With r2SCAN+U, we obtain for CrTi3Sb2(PO4)6 [P1] an energy above hull of 89 meV/atom, a density of 3.57 g/cm³ and a formation energy with spin-orbit coupling of -2.487 eV/atom.
Calculations on Ce2OS2 [Pnma] with r2SCAN meta-GGA yield an energy above hull of 0.0 meV/atom, a cohesive energy of 6.25 eV/atom and a density of 5.31 g/cm³.
With r2SCAN+U, we obtain for orthorhombic EuCoO₃ an energy above hull of 5 meV/atom and a density of 8.11 g/cm³.
With r2SCAN meta-GGA, we obtain for AcPO₄ [P2₁/c, monoclinic] an energy above hull of 0.0 meV/atom, a cohesive energy of 6.38 eV/atom, a density of 6.45 g/cm³ and a formation energy with spin-orbit coupling of -3.329 eV/atom.
With r2SCAN meta-GGA, we obtain for RaSr₂F₆ [I4/mmm, tetragonal] an energy above hull of 28 meV/atom, a cohesive energy of 5.30 eV/atom, a density of 5.31 g/cm³ and a formation energy with spin-orbit coupling of -4.156 eV/atom.
With r2SCAN+rVV10, we obtain for Bi₂GaSe₄Cl [C2/m, monoclinic] an energy above hull of 49 meV/atom, a cohesive energy of 3.14 eV/atom, a density of 6.93 g/cm³ and a formation energy with spin-orbit coupling of -0.548 eV/atom.
Calculations on KSr₂Ta₃O₁₀ [P4/mmm, tetragonal] with r2SCAN meta-GGA yield an energy above hull of 32 meV/atom, a cohesive energy of 6.72 eV/atom, a density of 6.51 g/cm³ and a formation energy with spin-orbit coupling of -3.170 eV/atom.
With r2SCAN meta-GGA, we obtain for Rb₄U₃O₈(AsO₄)₂ [P2₁/m, monoclinic] an energy above hull of 0.0 meV/atom, a cohesive energy of 5.41 eV/atom, a density of 5.58 g/cm³ and a formation energy with spin-orbit coupling of -2.603 eV/atom.
With r2SCAN+U, we obtain for ZnNiTcO₄ [P1, triclinic] an energy above hull of 58 meV/atom and a density of 6.27 g/cm³.
Calculations on LiMnF₄ [P2₁/c, monoclinic] with r2SCAN+U yield an energy above hull of 0.0 meV/atom and a density of 3.50 g/cm³.
Calculations on γ-Li₃BN₂ with r2SCAN meta-GGA yield an energy above hull of 0.0 meV/atom, a cohesive energy of 4.37 eV/atom and a density of 1.79 g/cm³. As measured, Li3BN2 (α, tetragonal, P42212) has a density of 1.747 g/cm³ (calculated from X-ray cell).
With r2SCAN+rVV10, we obtain for RbCaBi [P4/nmm, tetragonal] an energy above hull of 0.0 meV/atom, a cohesive energy of 2.75 eV/atom, a density of 4.40 g/cm³ and a formation energy with spin-orbit coupling of -0.864 eV/atom.
With r2SCAN+rVV10, we obtain for BaSrS₂ [R3̄m, rhombohedral] an energy above hull of 13 meV/atom, a cohesive energy of 5.04 eV/atom and a density of 4.02 g/cm³.
With r2SCAN meta-GGA, we obtain for FeV₂S₄ [P1, triclinic] an energy above hull of 22 meV/atom, a cohesive energy of 4.72 eV/atom and a density of 4.09 g/cm³.
Calculations on TlUSe₃ [C2/m, monoclinic] with r2SCAN+rVV10 yield an energy above hull of 121 meV/atom, a cohesive energy of 4.28 eV/atom, a density of 7.27 g/cm³ and a formation energy with spin-orbit coupling of -0.974 eV/atom.
With r2SCAN meta-GGA, we obtain for Ag2RuF6 [P42/mnm] an energy above hull of 0.0 meV/atom, a cohesive energy of 3.59 eV/atom and a density of 5.10 g/cm³.
With r2SCAN+rVV10, we obtain for Pb₂DyUS₆ [R3, rhombohedral] (remark: 4f levels left out) an energy above hull of 48 meV/atom, a density of 6.31 g/cm³, a net moment without 4f moments of 0.00 μB per formula unit and a formation energy with spin-orbit coupling of -1.330 eV/atom.
With r2SCAN+U, we obtain for RbBa2Cr2F11 [I4/mmm] an energy above hull of 1 meV/atom and a density of 4.17 g/cm³.
Calculations on Sr₂ZnTiS₅ [Cmc2₁, orthorhombic] with r2SCAN meta-GGA yield an energy above hull of 50 meV/atom, a cohesive energy of 4.49 eV/atom and a density of 3.76 g/cm³.
Calculations on Li₇O₂Cl₃ [I4/mmm, tetragonal] with r2SCAN meta-GGA yield an energy above hull of 19 meV/atom, a cohesive energy of 3.73 eV/atom and a density of 2.08 g/cm³.
Calculations on Cs₄ZnP₂ [R3̄m, rhombohedral] with r2SCAN+rVV10 yield an energy above hull of 0.0 meV/atom, a cohesive energy of 2.23 eV/atom and a density of 3.74 g/cm³.
With r2SCAN+rVV10, we obtain for Rb₃NdTm₂Se₆ [C2/m, monoclinic] (remark: 4f levels left out) an energy above hull of 5 meV/atom and a density of 5.56 g/cm³.
With r2SCAN meta-GGA, we obtain for Ba₂Ti₁₁O₂₄ [P1, triclinic] an energy above hull of 29 meV/atom, a cohesive energy of 6.68 eV/atom and a density of 4.37 g/cm³.
With r2SCAN+rVV10, we obtain for AgCl2 [C2/m] an energy above hull of 7 meV/atom, a cohesive energy of 2.50 eV/atom and a density of 4.14 g/cm³.
Calculations on C₆H₁₀CuLi₂O₁₁ [P1̄, triclinic] with r2SCAN+rVV10 yield an energy above hull of 74 meV/atom, a cohesive energy of 4.69 eV/atom and a density of 2.04 g/cm³.
With r2SCAN+rVV10, we obtain for Ba₄AsO [Cm, monoclinic] an energy above hull of 91 meV/atom, a cohesive energy of 3.90 eV/atom and a density of 3.97 g/cm³.
With r2SCAN+rVV10, we obtain for C₆H₁₀N₄O₄ [P1̄, triclinic] an energy above hull of 109 meV/atom, a cohesive energy of 4.69 eV/atom and a density of 1.57 g/cm³.
Calculations on Cr₂Ta₂O₁₁ [R3̄m, rhombohedral] with r2SCAN+rVV10 yield an energy above hull of 0.0 meV/atom, a cohesive energy of 6.08 eV/atom, a density of 5.08 g/cm³ and a formation energy with spin-orbit coupling of -2.375 eV/atom.
Calculations on Sr₂IBrF₂ [P4mm, tetragonal] with r2SCAN+rVV10 yield an energy above hull of 7 meV/atom, a cohesive energy of 4.73 eV/atom, a density of 4.88 g/cm³ and a formation energy with spin-orbit coupling of -3.289 eV/atom.
Calculations on FrMnAtO6 [P312] with r2SCAN+U yield an energy above hull of 102 meV/atom, a density of 5.90 g/cm³ and a formation energy with spin-orbit coupling of -1.000 eV/atom.
Calculations on CsAlAs₂O₇ [P1̄, triclinic] with r2SCAN meta-GGA yield an energy above hull of 0.0 meV/atom, a cohesive energy of 4.68 eV/atom and a density of 4.34 g/cm³.
With r2SCAN+rVV10, we obtain for C₁₄H₁₅BrN₂O [P1̄, triclinic] an energy above hull of 207 meV/atom, a cohesive energy of 4.86 eV/atom and a density of 1.67 g/cm³.